First-principles data

| Formula | Space group | Case | Method | Result |
|---|---|---|---|---|
| cinnabar (HgS) | P3221 | +3% biaxial strain in the (0001) plane, other dimensions held | rev-vdW-DF2 | lowest zone-center optical phonon frequency (negative if imaginary) 36.47 cm⁻¹ |
| BiCa$_{2}$Br | No. 166 | +1% uniaxial strain along [0001] | PET-OMat-S (machine-learned potential) | lowest zone-center optical phonon frequency (negative if imaginary) 18.66 cm⁻¹ |
| In$_{2}$TeSe | No. 8 | +3% uniaxial strain along [010] | HSE06+D3 | lowest zone-center optical phonon frequency (negative if imaginary) 59.99 cm⁻¹ |
| PbOsNbLi | No. 216 | - | DFT (LDA) | lowest zone-center optical phonon frequency (negative if imaginary) 153.8 cm⁻¹ |
| HfNH | F-43m | - | DFT-PBEsol | lowest zone-center optical phonon frequency (negative if imaginary) 382.4 cm⁻¹ |
| AuKO$_{2}$ | No. 63 | +1.5% biaxial strain in the (001) plane | DFT-PBEsol | lowest zone-center optical phonon frequency (negative if imaginary) 79.93 cm⁻¹; mean clamped-ion dielectric constant 3.497; orientationally averaged refractive index in the long-wavelength limit 1.870 |
| Mo$_{2}$Nb$_{2}$CN$_{2}$ | No. 44 | - | SevenNet-0 (machine-learned potential) | lowest zone-center optical phonon frequency (negative if imaginary) -34.12 cm⁻¹ |
| B$_{6}$N$_{5}$As | No. 25 | - | SevenNet-0 (machine-learned potential) | lowest zone-center optical phonon frequency (negative if imaginary) 169.4 cm⁻¹ |
| InNaAs$_{2}$O$_{7}$ | No. 5 | - | DFT-PBEsol | lowest zone-center optical phonon frequency (negative if imaginary) 60.03 cm⁻¹; mean clamped-ion dielectric constant 3.405; orientationally averaged refractive index in the long-wavelength limit 1.845 |
| Ag$_{2}$Sr$_{2}$AsPO$_{8}$ | No. 38 | +2% uniaxial strain along [010] | DFT (r2SCAN) | lowest zone-center optical phonon frequency (negative if imaginary) 33.99 cm⁻¹; mean clamped-ion dielectric constant 3.278; orientationally averaged refractive index in the long-wavelength limit 1.810 |
| SnZnAgNaS$_{4}$ | No. 82 | - | DFT (r2SCAN) | lowest zone-center optical phonon frequency (negative if imaginary) 47.76 cm⁻¹; mean clamped-ion dielectric constant 5.346; orientationally averaged refractive index in the long-wavelength limit 2.312 |
| C$_{10}$H$_{12}$Br$_{2}$CuN$_{4}$O$_{2}$ | No. 2 | - | PET-OMat-S+D3(BJ) (machine-learned potential) | lowest zone-center optical phonon frequency (negative if imaginary) 11.89 cm⁻¹ |
| AlInAg$_{2}$Se$_{4}$ | No. 82 | - | DFT-PBEsol | lowest zone-center optical phonon frequency (negative if imaginary) 24.94 cm⁻¹; average lattice thermal conductivity at 300 K 1.057 W/(m·K); κ$_{L}$ (⊥ c, 300 K) 1.116 W/(m·K); directionally averaged lattice thermal conductivity at 300 K without isotope scattering 1.059 W/(m·K) |
| HgTa$_{5}$ | No. 123 | - | hybrid DFT (HSE06) | lowest zone-center optical phonon frequency (negative if imaginary) 42.85 cm⁻¹ |
| BiSn$_{2}$Ga$_{2}$Zn$_{2}$Sb$_{5}$ | No. 5 | - | DFT (r2SCAN) | lowest zone-center optical phonon frequency (negative if imaginary) 38.47 cm⁻¹ |
| HgAu$_{2}$GeTe$_{4}$ | No. 121 | on the lattice of Au2HgSiTe4 | DFT-PBEsol | lowest zone-center optical phonon frequency (negative if imaginary) 12.63 cm⁻¹ |